Simulation summary

1. Ba2VPtO6 in Fm-3m: PBE+U (remark: another spin order may be lower) magnetic moment 0.78 μB/formula unit
2. TiAu3 in Pm-3m: PBEsol (remark: another spin order may be lower) magnetic moment 1.68 μB per formula unit
3. Mo3B in P42/n: r²SCAN total magnetic moment 0.00 μB/formula unit
4. Mo3Ni2N in P4132: r²SCAN total magnetic moment 0.00 μB per formula unit
5. Bi2 Fe4 Ir3 Ti9 in P4mm, #99: r²SCAN (remark: the magnetic order is undecided) magnetic moment per formula unit 5.00 μB
6. Al1 Ga1 Ge3 Os3 in P-4, #81: r²SCAN total spin moment 0.00 μB/formula unit
7. Ni2 O15 V8 in C2/c, #15: r2SCAN+U total spin moment 10.0 μB per formula unit
8. C4 Hf2 Sc1 Ti1 in R-3m, #166: r²SCAN magnetic moment 0.00 μB per formula unit
9. Ag4 In9 Sr11 in Cmmm, #65: r²SCAN net moment 0.00 μB/formula unit
10. FeMo2Ni2 in C2/m: PBE (remark: not the ground state) magnetic moment per formula unit 1.99 μB
11. B2 Ca1 H8 in Cm, #8: r²SCAN net magnetic moment 0.00 μB/formula unit
12. CoCuAl2 in P4/mmm: SCAN (remark: other calculations of this phase find no net moment) net magnetic moment 0.60 μB per formula unit
13. Au4 Mn1 Te4 in I-42m, #121: HSE06 (remark: another spin order may be lower) magnetic moment 4.18 μB per formula unit
14. Ba15SrSn8Te24 in P1: HSEsol net moment 0.00 μB per formula unit
15. Ir2 Sr1 in Fd-3m, #227: r²SCAN total spin moment per formula unit 0.5 μB
16. MnPb2 in I4/mcm: r²SCAN (remark: not the ground state) net moment per formula unit 4.01 μB
17. Ag1 Cr1 O4 Sb1 in Imma, #74: r²SCAN total magnetic moment 0.00 μB/formula unit
18. Co4 O8 Zn1 in C2/m, #12: r2SCAN+U net magnetic moment 0.00 μB/formula unit
19. As2 La3 Se1 in Immm, #71: r²SCAN total magnetic moment 0.00 μB/formula unit
20. Co1 Cr1 Pt2 in P4/mmm, #123: HISS magnetic moment per formula unit 6.29 μB
21. HfZr5N4 in C2/m: r²SCAN total spin moment 0.00 μB per formula unit
22. Ir1 K2 O3 in Immm, #71: r²SCAN (remark: the magnetic order is undecided) total spin moment per formula unit 0.00 μB
23. Cd1 Ce1 Cs1 Se3 in Cmcm, #63: BEEF-vdW (remark: in its own antiferromagnetic order) total magnetic moment 0.00 μB per formula unit
24. O1 Zr2 in Pnnm, #58: r²SCAN net magnetic moment 0.00 μB/formula unit